Hg₂CdTe₂Se (Cmc2₁); r2SCANh; net moment per formula unit: 0.00 μB
EuRu2Si2 (I4/mmm); DFT-PBEsol; net moment per formula unit: 6.85 μB
RbMnF₄ (C2/c); DFT-r2SCAN (remark: the magnetic order is undecided); net moment per formula unit: 4.00 μB
tungsten oxydichloride (P4₂/mnm); r2SCAN+U (remark: the magnetic order is undecided); net moment per formula unit: 2.0 μB
Pb₃AsI₃ (P2₁/m); r2SCAN+rVV10; net moment per formula unit: 0.00 μB
PdBr2 (R-3); DFT-r2SCAN; net moment per formula unit: 0.00 μB
Rb₃Mo₂Cl₉ (P-3m1); r2SCAN+U; net moment per formula unit: 0.00 μB
NiRhBi₄ (P2/m); DFT-r2SCAN; net moment per formula unit: 0.00 μB
BaMnNiAs₂ (F222); vdW-DF-cx (remark: another spin order may be lower); net moment per formula unit: 2.87 μB
NbCo2Ir (Fm-3m); LAK (remark: another spin order may be lower); net moment per formula unit: 4.65 μB
Zn₅Se₄S (R3m); DFT-HSE06; net moment per formula unit: 0.00 μB
Eu₂Pd₂Ag (C2/c); DFT-PBEsol (remark: another spin order may be lower); net moment per formula unit: 14.01 μB
LiNi₂Ga₃ (Immm); DFT-r2SCAN; net moment per formula unit: 0.00 μB
Nb₂IrCo (R-3m); DFT-HSE06 (remark: doubtful: the cell isn't fully relaxed); net moment per formula unit: 0.35 μB
CaLu₂O₂F₄ (P-3m1); DFT-HSE06; net moment per formula unit: 0.00 μB
lead tetrachloride (P-43m); r2SCAN+rVV10; net moment per formula unit: 0.00 μB
SbNiO₃ (R3c); DFT-PBEsol (remark: not the ground state); net moment per formula unit: 1.59 μB
Re₂Se₃Te (P-6m2); rev-vdW-DF2+SOC (remark: doubtful); net moment per formula unit: 0.11 μB
Tm₅ZrMnCo₉Si₂ (P3m1); DFT-r2SCAN (remark: 4f moments left out); net moment per formula unit: 9.34 μB
LiUBr₆ (C2/c); r2SCAN+rVV10; net moment per formula unit: 0.00 μB
TlTaF₆ (Fm-3m); r2SCAN0; net moment per formula unit: 0.00 μB
MnSnSe4 (C2/m); DFT (LDA); net moment per formula unit: 2.59 μB
LiMg₄S₄Cl (I4/mmm); r2SCAN+rVV10; net moment per formula unit: 0.00 μB
GdIn₂O₄ (Cm); DFT-r2SCAN (remark: the magnetic order is undecided); net moment per formula unit: 2.33 μB
BeAl₂GeO₆ (Pnma); DFT-r2SCAN; net moment per formula unit: 0.00 μB
Li₆Cd₂ZnSi₃Se₁₂ (Pc); r2SCAN+rVV10; net moment per formula unit: 0.00 μB
Fe3Al (Fm-3m); DFT-PBEsol; net moment per formula unit: 5.79 μB
TiMnO4 (Cmmm); revPBE (remark: other calculations of this phase find no net moment); net moment per formula unit: 3.00 μB
CoNiAs (Amm2); DFT-r2SCAN; net moment per formula unit: 0.00 μB
MnFePt₄Ni₄ (P2/m); DFT (LDA) (remark: not the ground state); net moment per formula unit: 8.38 μB
MgCrF₅ (C2/c); DFT-HSE06; net moment per formula unit: 3.00 μB
TaMoCo (I4mm); vdW-DF-cx (remark: another spin order may be lower); net moment per formula unit: 1.17 μB